Calculated properties

Q: What does hybrid DFT (HSE06) give for Cs3NaOs2O8 (P-3m1, trigonal)?
A: The magnitude of the largest Os magnetic moment within atomic spheres is 0.69 μB and the magnitude of the largest O magnetic moment within atomic spheres is 0.18 μB.

Q: What does DD-RSH-CAM with spin-orbit coupling give for Mg2Hg8SeS9 (P1)?
A: The theoretical energy band gap is 1.3 eV.

Task: estimate the DFT (r2SCAN) result for Rb2Au2Sn (C2/c, monoclinic).
Answer: Au–Sn nearest-neighbor distance 2.81 Å and Rb–Au nearest-neighbor distance 3.40 Å

Q: What does r2SCAN+rVV10 give for C9H20Cl2N2O5Pt (P-1, triclinic)?
A: The electron effective mass is 2.20 m₀.